Simulation summary

## La3OS2 [P-3m1]
r2SCAN results
E_form: -2.58 eV atom⁻¹

## La2Ni3P4 [P-4m2, #115]
LAK results
remark: doubtful: it includes the strain energy of another functional's geometry
E_form: -0.99 eV atom⁻¹

## Cr3GeB4 [Pmmm]
PBEsol results
E_form: -0.32 eV atom⁻¹

## MgVB14 [Imma, #74]
r2SCAN results
E_form: -0.14 eV atom⁻¹

## Hf4NiCuAs2 [Pm]
r2SCAN results
E_form: -0.78 eV atom⁻¹

## Ca2NiVO6 [P21/m]
r2SCAN+U results
E_form: -2.46 eV atom⁻¹

## LiLaAg2 [R-3m, #166]
r2SCAN results
E_form: -0.23 eV atom⁻¹

## Ag4BeCl6 [Cc, #9]
r2SCAN+rVV10 results
E_form: -0.93 eV atom⁻¹

## KSbO3 [R-3]
r2SCAN results
E_form: -1.78 eV atom⁻¹

## La3RhIn3Sn2 [P-62m]
r2SCAN results
E_form: -0.82 eV atom⁻¹

## ScZrN2 [P4/mmm, #123]
r2SCAN+rVV10 results
E_form: -2.19 eV atom⁻¹

## Al5Ga3N6Sb2 [Cm, #8]
HSE06 results
remark: doubtful: it includes the strain energy of another functional's geometry
E_form: -0.41 eV atom⁻¹